SCAN+rVV10 gives ZnMgBa4 [P4/mmm] a unit cell volume of 274.4 Å³ and a number of formula units Z of 1.
r²SCAN+rVV10 gives Ag3CsSe2 [C2/m] a unit cell volume of 613.9 Å³, a number of formula units Z of 4 and a volume per atom of 25.58 Å³.
DFT (r2SCAN) predicts that RbNaTiGeO5 [Cmme] has a cell volume of 526.7 Å³ and a number of atoms in the cell of 36.
DFT (r2SCAN) predicts that Zn2ZrY [P4/mmm] has a unit cell volume of 81.32 Å³ and a number of atoms in the cell of 4.
DFT (r2SCAN) gives YLiF4 [I41/a] a unit cell volume of 285.4 Å³ and a number of formula units Z of 4.
r²SCAN+rVV10 predicts that tetragonal BaO2 [I4/mmm] has a unit cell volume (Z = 2) of 98.16 Å³ and a volume per atom of 16.36 Å³.
r²SCAN+U predicts that CuCoO2 [P63/mmc] has a unit cell volume (Z = 2) of 78.72 Å³ and a volume per atom of 9.840 Å³.
DFT (r2SCAN) predicts that VKTeO5 [P21/c] has a conventional cell volume of 492.5 Å³ and a number of atoms in the cell of 32.
revTPSS gives BiTe [Fm-3m] a unit cell volume (8 atoms) of 265.6 Å³ and a volume per atom of 33.20 Å³.
MEAM (force field) gives CuCo [R-3m] a volume of the unit cell (hexagonal axes) of 69.64 Å³ and a number of formula units Z of 3.
DFT (r2SCAN) gives Ni2MgTbSb2 [R3m] a unit cell volume (hexagonal axes) of 359.5 Å³ and a number of atoms in the cell of 18.
DFT (r2SCAN) gives AuAgBaTe2 [Cmme] a unit cell volume (20 atoms) of 611.0 Å³ and a volume per atom of 30.55 Å³.
DFT (r2SCAN) gives Si3GeO8 [Pmmm] a conventional cell volume (12 atoms) of 98.16 Å³ and a volume per atom of 8.180 Å³.
DFT (PBEsol) gives BiAlH6 [Fm-3m] a cell volume of 454.0 Å³ and a number of atoms in the cell of 32.
r²SCAN+rVV10 predicts that LaIClF [R3m] has a unit cell volume (hexagonal axes) of 330.1 Å³, a number of atoms in the cell of 12 and a volume per atom of 27.51 Å³.
DFT (PBE) predicts that B1 NbC has a cell volume V of 89.88 Å³ and a number of formula units Z of 4.
r²SCAN+D3(BJ) predicts that Ra2NaO6Br [Fm-3m] has a unit cell volume of 576.3 Å³ and a number of atoms in the cell of 40.
PET-OMAD-S (machine-learned potential) gives GaInPtLi [F-43m] a conventional cell volume (Z = 4) of 252.2 Å³.
DFT (r2SCAN) gives Ir12Ta3As2 [C222] a unit cell volume of 1032 Å³ and a number of formula units Z of 4.
r²SCAN+rVV10 gives Hf2Ba3Se7 [Cmmm] a unit cell volume (Z = 2) of 699.1 Å³ and a volume per atom of 29.13 Å³.
DFT (r2SCAN) predicts that Zn5SeTe4 [I-4] has a conventional cell volume of 545.9 Å³ and a number of formula units Z of 2.
DFT (r2SCAN) predicts that Zn2Ru2Th [I4/mmm] has a volume of the conventional unit cell of 183.1 Å³ and a number of atoms in the cell of 10.
MACE-MPA-0 (machine-learned potential) gives In3Ga5P8 [P3m1] a conventional cell volume (16 atoms) of 370.2 Å³.
DFT (r2SCAN) gives Cs3O4F [I4/mmm] a cell volume V (Z = 2) of 388.1 Å³.
DFT (r2SCAN) gives Hf2SSeTe2 [Imm2] a unit-cell volume of 346.9 Å³ and a number of formula units Z of 2.
DFT (r2SCAN) predicts that HfB [Cmcm] has a volume of the conventional unit cell (Z = 4) of 103.2 Å³ and a volume per atom of 12.90 Å³.
r²SCAN+rVV10 gives BiSc3Te2 [Immm] a conventional cell volume (12 atoms) of 308.3 Å³ and a volume per atom of 25.69 Å³.
DFT (PBEsol) predicts that Cs4PdPtH4 [Cmmm] has a unit cell volume (20 atoms) of 503.3 Å³.
DFT (PBEsol) gives Al2W5CN2 [R-3m] a unit cell volume (hexagonal axes, Z = 3) of 365.8 Å³.
DFT (r2SCAN) predicts that CaMo6Se2S6 [R-3] has a unit cell volume (hexagonal axes, Z = 3) of 867.1 Å³.
DFT (PBEsol) gives Cd2SiO4 [Pbam] a volume of the conventional unit cell (14 atoms) of 150.5 Å³ and a volume per atom of 10.75 Å³.
MACE-MPA-0 (machine-learned potential) gives Al3P2As [Cm] a unit-cell volume (24 atoms) of 518.9 Å³ and a volume per atom of 21.62 Å³.